Computed values

V6WAl (Pm-3) / r2SCAN / states at the Fermi level 0.91 per eV per atom
intermetallic CeCoGa5 (#123) / r2SCAN / states at the Fermi level 0.51 per eV per atom
intermetallic BaSrCa2Ni (#123) / r2SCAN / states at the Fermi level 0.72 per eV per atom
intermetallic TiMo3 (#71) / r2SCAN / states at the Fermi level 0.63 per eV per atom
intermetallic Nb2Ni9Au (#123) / r2SCAN / states at the Fermi level 0.27 per eV per atom
nickel phosphide (Ni5P2) (#72) / r2SCAN / states at the Fermi level 0.52 per eV per atom
pyrite-type ruthenium(IV) oxide / r2SCAN / states at the Fermi level 0.41 per eV per atom
AsBiSSn (#25) / r2SCAN+rVV10 / states at the Fermi level 0.063 per eV per atom
intermetallic CaPtGaSn (#36) / r2SCAN / states at the Fermi level 0.27 per eV per atom
Nb2V2CoNi (Amm2) / r2SCAN / states at the Fermi level 0.93 per eV per atom
Zr2GaGe3 (Amm2) / r2SCAN / states at the Fermi level 0.26 per eV per atom
Y2PtAu (Pmc21) / r2SCAN / states at the Fermi level 0.56 per eV per atom
Ti3Cr2Ge3 (P63/mcm) / r2SCAN / states at the Fermi level 0.87 per eV per atom
intermetallic Zr2Pd3Au3 (#155) / r2SCAN / states at the Fermi level 0.36 per eV per atom
Yb5Re2O12 (C2/m) / r2SCAN / states at the Fermi level 0.56 per eV per atom
As2CaNi4Sb (#123) / r2SCAN / states at the Fermi level 0.62 per eV per atom